Calculated properties

zinc telluride (space group #181), Re_Zn center, 1 in 12
functional: vdW-DF-cx
total magnetic moment per cell: 1 Bohr magnetons
largest on-site spin moment: 0.762 Bohr magnetons

C5H6ClCrNO3 (space group #9)
functional: r2SCAN+rVV10 shifted to the HSE06 gap
direct absorption onset at α = 1 μm⁻¹: 4.22 eV
calculated excess of the optical onset over the energy gap: 0.00 eV
direct absorption onset at α = 10 μm⁻¹: 4.26 eV
direct absorption coefficient at 589 nm: 0.00 per μm
ideal solar cell efficiency for a 0.5 μm thick absorber with direct absorption only: 0.0 %

Y2Sb (space group #139)
functional: r2SCAN+rVV10
plasma energy: 2.79 eV
rms band velocity at the Fermi level: 3.15 ×10⁵ m/s
figure of merit ρ0λ: 22.1 ×10⁻¹⁶ Ω m²
ħω_p,min: 2.19 eV
largest principal value of ωp: 3.05 eV
resistivity scaling figure of merit ρλ for the best axis: 19.6 ×10⁻¹⁶ Ω m²

2H-WS2 (space group P63/mmc), +2.25% shear strain between [11-20] and [0001]
functional: r2SCAN+D3(BJ)
lowest Γ-point phonon frequency excluding acoustic modes (imaginary reported as negative): 24.42 cm^-1

Al7Cu16Ho6 (space group #225)
functional: r2SCAN
real dielectric function ε1(633 nm): -8.9
ε″(633 nm): 15

lead cobalt tungstate (space group #12)
functional: HSE06
net spin moment: 0.30 μB/atom

Li4U3TiS8 (space group R-3m)
functional: HSE06
calculated bandgap Eg for a single spin orientation: 3.32 eV

BiP2O6 (space group #63)
functional: r2SCAN
average net Bader charge per Bi atom: 1.55 e
average net Bader charge per P atom: 3.88 e
average net Bader charge per O atom: -1.55 e

BaCa2ZnS4 (space group Cmcm)
functional: r2SCAN
elastic modulus c44: 19.2 GPa
elastic modulus c55: 32.0 GPa
elastic modulus c66: 43.0 GPa

dicalcium germanate (space group #62), valence-band holes
functional: HSE06 + SOC
thermopower at 600 K for a doping level of 1e+18 cm⁻³: 791 μV/K
thermopower at 600 K for a doping level of 1e+19 cm⁻³: 593 μV/K
thermopower at 600 K for a doping level of 1e+20 cm⁻³: 395 μV/K
thermopower at 600 K for a doping level of 1e+21 cm⁻³: 201 μV/K

Sc5PSe5 (space group #12)
functional: r2SCAN
elastic modulus c44: 40.0 GPa
elastic modulus c55: 61.5 GPa
elastic modulus c66: 41.3 GPa
elastic modulus c15: -15.4 GPa
elastic modulus c25: 2.1 GPa
elastic modulus c35: 14.3 GPa

MgNb2O4 (space group Pbcm), holes
functional: r2SCAN + SOC
maximum S²σ/τ at 300 K: 3.5 ×10¹⁰ W/(m K² s)
maximum S²σ/τ at 600 K: 9.8 ×10¹⁰ W/(m K² s)
maximum S²σ/τ at 900 K: 18 ×10¹⁰ W/(m K² s)

I41md NbP(001) on Im-3m Fe(110)
functional: r2SCAN+rVV10
work per unit area to separate the interface into two free surfaces: 4.38 J m-2

BiSnAg (space group #216)
functional: PET-OMAD-S (machine-learned potential)
average volume per atom: 26.6 Å³/atom

ZnCaBaP2 (space group #36)
functional: r2SCAN
mass density: 4.069 g cm⁻³
mean NN distance: 2.708 Å
cell length a: 4.220 Å
b lattice parameter: 16.86 Å
c-axis lattice parameter: 6.989 Å
d_avg (P site to first-shell neighbours): 2.842 Å

tantalum disilicide contact to germanium (111)
functional: r2SCAN
interfacial energy: 2.02 J m-2